Calculations on scandium zirconium nitride (ScZr2N3) in I4/mmm, no. 139 with r2SCAN yield a logarithmic average phonon frequency ω_log in r2SCAN of 35.0 meV, an intrinsic London penetration depth calculated with r²SCAN of 35 nm, a ξ0 (clean limit, r2SCAN) of 203 nm, a superconducting gap variation over the Fermi surface (r2SCAN) of 76 % and a λ⟨ω²⟩ (r2SCAN) of 1016 meV².
Calculations on RuZn5 in Immm with r2SCAN yield a logarithmic average phonon frequency ω_log in r2SCAN of 15.1 meV and a λ⟨ω²⟩ (r2SCAN) of 90 meV².